IrCo3Ni (Imm2) was studied in r²SCAN, where its aggregate shear-wave velocity VS equals 2.900 km/s and its elastic-constant Debye temperature TD equals 426.3 K.